DFT results

PbHgNpCl₆ (P-31c, No. 163) was studied in r2SCAN+rVV10, where its mean Pb Bader volume equals 25.0 Å³, its mean Hg Bader volume equals 43.3 Å³, its mean Np Bader volume equals 18.7 Å³ and its mean Cl Bader volume equals 34.7 Å³.

Within r²SCAN, Ba₄Pd₄In (P4₂/n, No. 86) is found to have a mean Ba Bader volume of 30.6 Å³, a mean Pd Bader volume of 32.9 Å³ and a mean In Bader volume of 26.2 Å³.

TiIr₆Ga₅ (Immm, No. 71) was studied in r²SCAN, where its mean Ti Bader volume equals 8.5 Å³, its mean Ir Bader volume equals 18.3 Å³ and its mean Ga Bader volume equals 10.0 Å³.

C₂₀H₂₂AuF₆N₂O₆Sb (P-1, No. 2) was studied in r2SCAN+rVV10, where its mean F Bader volume equals 16.3 Å³.

BaAg₃Zn (P6₃/mmc, No. 194) was studied in r²SCAN, where its mean Ba Bader volume equals 26.1 Å³, its mean Ag Bader volume equals 25.3 Å³ and its mean Zn Bader volume equals 16.4 Å³.

YRhSn (Pnma, No. 62) was studied in r²SCAN, where its mean Y Bader volume equals 15.7 Å³, its mean Rh Bader volume equals 24.7 Å³ and its mean Sn Bader volume equals 23.1 Å³.

Within r²SCAN, Cs₃Ir₂O₆ (R-3, No. 148) is found to have a mean Cs Bader volume of 34.5 Å³, a mean Ir Bader volume of 12.8 Å³ and a mean O Bader volume of 14.7 Å³.

Y₃Al₅ (Pnma, No. 62) was studied in r²SCAN, where its mean Y Bader volume equals 17.3 Å³ and its mean Al Bader volume equals 24.9 Å³.

Within r²SCAN, Zn8Ga6Al (R-3) is found to have a mean Zn Bader volume of 16.8 Å³, a mean Ga Bader volume of 17.6 Å³ and a mean Al Bader volume of 12.2 Å³.

LaPt₃Si (I4mm, No. 107) was studied in r²SCAN, where its mean La Bader volume equals 19.4 Å³, its mean Pt Bader volume equals 21.5 Å³ and its mean Si Bader volume equals 9.2 Å³.

Na₂Sr₅Cl₁₂ (C2/m, No. 12) was studied in r2SCAN+rVV10, where its mean Na Bader volume equals 8.6 Å³, its mean Sr Bader volume equals 19.1 Å³ and its mean Cl Bader volume equals 34.4 Å³.

Within r²SCAN, Nb₃WB₄ (Pm, No. 6) is found to have a mean Nb Bader volume of 12.4 Å³, a mean W Bader volume of 14.4 Å³ and a mean B Bader volume of 9.3 Å³.

Nb₃Mn₈Si (P3m1, No. 156) was studied in r²SCAN, where its mean Nb Bader volume equals 15.3 Å³, its mean Mn Bader volume equals 12.8 Å³ and its mean Si Bader volume equals 17.2 Å³.

Zr₃Cu₂Au (P4mm, No. 99) was studied in r²SCAN, where its mean Zr Bader volume equals 16.9 Å³, its mean Cu Bader volume equals 17.7 Å³ and its mean Au Bader volume equals 22.1 Å³.

Ta₂Co₃Ir₃ (Pmmm, No. 47) was studied in r²SCAN, where its mean Ta Bader volume equals 11.8 Å³, its mean Co Bader volume equals 11.1 Å³ and its mean Ir Bader volume equals 17.3 Å³.

Sr₂IrZn₃Sn₄ (P-4m2, No. 115) was studied in r²SCAN, where its mean Sr Bader volume equals 20.1 Å³, its mean Ir Bader volume equals 27.8 Å³, its mean Zn Bader volume equals 19.3 Å³ and its mean Sn Bader volume equals 27.8 Å³.